{"formula": "orthorhombic Sc3BS6", "sg": "Cmc2_1", "xc": "r²SCAN shifted to the HSE06 gap", "computed energy difference ΔE (absorption onset minus band gap) [eV]": 0.20, "direct absorption onset at α = 10 μm⁻¹ [eV]": 3.09, "α_direct at λ = 589 nm [per μm]": 0.00, "maximum theoretical PV efficiency for a 0.5-micrometer-thick absorber (direct absorption only) [%]": 9.8}
{"formula": "LaPb", "sg": "I41/amd", "xc": "DFT-PBEsol", "formation enthalpy [eV/atom]": -0.61}
{"formula": "cubic Pt3Au", "sg": "Pm-3m", "xc": "DFT-r2SCAN", "R(450 nm) [%]": 65, "R(550 nm) [%]": 72, "R(633 nm) [%]": 74, "R(650 nm) [%]": 74}
{"formula": "Mn3(AsO4)(OH)4", "sg": "Pnma", "xc": "r²SCAN+U", "electron effective mass along c [m_e]": 9.6}
{"formula": "antiferroelectric potassium cyanide", "xc": "DFT-r2SCAN", "computed band gap [eV]": 5.68}
{"formula": "orthorhombic KLaSi(CN2)4", "sg": "P2_12_12", "xc": "DFT-r2SCAN", "r.m.s. amplitude of vibration of nitrogen parallel to the a axis at 298 K [angstrom]": 0.157, "u_rms(N) along b at 298 K [angstrom]": 0.122, "r.m.s. amplitude of thermal vibration of N along the c-axis at T = 298 K [angstrom]": 0.133}
{"formula": "monoclinic AgPdTe4", "sg": "C2/m", "xc": "r²SCAN+rVV10", "stiffness coefficient c46 [GPa]": -6.3}
{"formula": "triclinic RbLiN2H4S2O6", "sg": "P-1", "xc": "DFT-r2SCAN", "electron band mass [m_e]": 0.55}
{"formula": "monoclinic Zn3V2TeO10", "sg": "P2_1/c", "xc": "DFT-HSE06", "computed minimum direct energy gap [eV]": 4.27, "computed E_g (with SOC) [eV]": 4.26, "computed minimum direct band gap with spin-orbit coupling [eV]": 4.26, "lab value": "Zn3V2TeO10 (monoclinic): band gap 2.96 eV"}
{"formula": "Co4Si", "sg": "I4/m", "xc": "DFT-r2SCAN", "stiffness coefficient c11 [GPa]": 255, "stiffness coefficient c12 [GPa]": 152, "stiffness coefficient c13 [GPa]": 140, "stiffness coefficient c33 [GPa]": 243, "stiffness coefficient c44 [GPa]": 124, "stiffness coefficient c66 [GPa]": 106}
{"formula": "tetragonal InGa2P3", "sg": "I-4m2", "case": "(001)-plane biaxial strain: +2.4%", "xc": "DD-RSH-CAM", "computed band gap [eV]": 1.71}
{"formula": "tetragonal Hf2Zr3In", "sg": "P4/mmm", "xc": "rVV10", "formation enthalpy [eV/atom]": -0.07}
{"formula": "ScMo5", "sg": "C2/m", "case": "-0.75% biaxial strain in the (001) plane", "xc": "DFT-PBEsol", "lowest optical phonon frequency at Γ (imaginary shown as negative) [1/cm]": 149.3}
{"formula": "InYSn2", "sg": "P4/mmm", "xc": "vdW-DF", "volume per atom [A^3/atom]": 27.7}
{"formula": "RbK2SeF", "sg": "P4/mmm", "xc": "r²SCAN+rVV10", "4p orbital population per Rb atom (occupied states)": 6.0, "DOS-weighted average of E − E_VBM over occupied Rb 4p states [eV]": -10.75, "3p orbital population per K atom (occupied states)": 6.0, "DOS-weighted average of E − E_VBM over occupied K 3p states [eV]": -13.85, "4p orbital population per Se atom (occupied states)": 5.4, "DOS-weighted average of E − E_VBM over occupied Se 4p states [eV]": -0.50}
{"formula": "monoclinic C18H13BrN2O2", "sg": "Pc", "xc": "r²SCAN+rVV10", "shortest H–O bond length [angstrom]": 1.00, "shortest H–N bond length [angstrom]": 1.03, "shortest C–H bond length [angstrom]": 1.08, "shortest C–O bond length [angstrom]": 1.23, "shortest C–N bond length [angstrom]": 1.29, "nearest-neighbour C–C distance [angstrom]": 1.37}
{"formula": "monoclinic MgAg6Ga2", "sg": "C2/m", "xc": "DFT-r2SCAN", "mean Mg Bader volume [Å3]": 6.0, "mean Ag Bader volume [Å3]": 18.8, "mean Ga Bader volume [Å3]": 17.3}
{"formula": "cubic K3BiTe3", "sg": "P2_13", "xc": "r²SCAN+rVV10", "E(VB) − E(VB−1) [eV]": 0.00}
{"formula": "monoclinic ZrNbNiP", "sg": "P2_1/m", "xc": "DFT-r2SCAN", "zirconium 4d density of states at the Fermi energy per eV per zirconium atom": 0.82, "niobium 4d density of states at the Fermi energy per eV per niobium atom": 1.19, "nickel 3d density of states at the Fermi energy per eV per nickel atom": 0.77, "phosphorus 3p density of states at the Fermi energy per eV per phosphorus atom": 0.10}
{"formula": "rhombohedral BaCaSe2", "sg": "R3m", "xc": "r²SCAN+rVV10", "volume per atom [A^3/atom]": 30.5}
{"formula": "trigonal C6H15NO4", "sg": "P-3", "xc": "r²SCAN+rVV10", "B_0 [GPa]": 18}
{"formula": "kotoite-type cadmium orthoborate", "case": "at a temperature of 300 K", "xc": "DFT-r2SCAN", "100 × F_cubic/F_harmonic at classical thermal displacements": 15, "4ph percentage of the scattering rate of heat-carrying modes": 8, "percentage of κ_lat carried by phonon coherences": 10}
{"formula": "monoclinic Be2Si2BiAs3", "sg": "C2", "xc": "DFT-PBEsol", "directionally averaged hole effective mass (harmonic mean) [m_e]": 0.186, "median energy of optical transitions [eV]": 3.693}
{"formula": "monoclinic Cu5IrCl12", "sg": "C2/m", "xc": "r²SCAN+U+rVV10", "average Bader charge of Cu [e]": 0.94, "average Bader charge of Ir [e]": 1.07, "average Bader charge of Cl [e]": -0.48}
{"formula": "trigonal SrSiTeO6", "sg": "P-31c", "xc": "DFT-r2SCAN", "Pugh's ratio B/G": 1.92, "v_l [km s⁻¹]": 6.52, "transverse sound velocity [km s⁻¹]": 3.61, "mean sound velocity v_m [km s⁻¹]": 4.03, "Debye temperature [K]": 512, "κ_L,min [W/(m·K)]": 1.4}
{"formula": "monoclinic FePd3Pt2", "sg": "P2_1/m", "xc": "DFT-r2SCAN", "Fe local moment [Bohr magnetons]": 3.48}
{"formula": "MgMn3Te4", "sg": "P-4m2", "xc": "r²SCAN+rVV10", "splitting between the top valence band and the next same-spin band [eV]": 0.01}
{"formula": "orthorhombic TiV2Ga", "sg": "Cmcm", "xc": "DFT-r2SCAN", "4p orbital population per Ga atom (occupied states)": 2.7, "occupied Ga 4p band center relative to the Fermi level [eV]": -2.40}
{"formula": "YLiSTe", "sg": "R-3m", "xc": "DFT-r2SCAN", "remark": "without LO-TO splitting", "ω_max(Γ) [1/cm]": 320}
{"formula": "orthorhombic WMnFe", "sg": "Imma", "xc": "DFT-r2SCAN", "Drude plasma frequency [eV]": 1.90, "rms Fermi velocity ⟨v_F²⟩^(1/2) [×10⁵ m/s]": 1.41, "resistivity–mean free path product (ρλ) [×10⁻¹⁶ Ω m²]": 21.6, "ħω_p,min [eV]": 1.65, "maximum plasma energy ħω_p [eV]": 2.12, "ρ × λ (best axis) [×10⁻¹⁶ Ω m²]": 18.7}
{"formula": "orthorhombic Na2NiO2", "sg": "Cmc2_1", "xc": "r²SCAN+U", "ε_∞": 3.70, "lattice contribution to the permittivity ε_latt": 3.62, "RI": 1.92, "birefringence": 0.323, "sub-bandgap reflectance": 0.100, "α_el [Å³ per formula unit]": 6.57}
{"formula": "monoclinic hafnium tritelluride", "sg": "P2_1/m", "case": "dilute limit of Sn doping", "xc": "r²SCAN+rVV10", "remark": "it replaces Hf", "solution energy at the solubility limit [eV]": 1.03, "solute relaxation volume [Å³ per solute atom]": 13.8}